At the r2SCAN+rVV10 level, Ge35Se48Te17 glass (remark: a learned potential made the glass) shows a phonon entropy Sph (T = 300 K) of 4.99 k_B per atom and a zero-point vibrational energy of 26.3 meV atom⁻¹.

According to r2SCAN+rVV10, amorphous Al32La31Si25Zr12 oxide (remark: a learned potential made the glass) has a phonon entropy Sph (T = 300 K) of 2.19 k_B per atom and a zero-point vibrational energy of 79.7 meV atom⁻¹.